Simulation summary

At the r²SCAN level, monoclinic Al3CuMg (P21/m) shows an unscreened Drude plasma energy of 6.56 eV, a smallest principal Drude plasma energy ħω_p of 5.58 eV, a first (lowest) plasmon energy of 14.92 eV, a localised surface plasmon Q factor (−ε1/ε2) for 633 nm light of 1.1, a solar absorptance αs (opaque) of 19 % and a luminous transmittance T_lum for a 10 nm thin film of 11 %.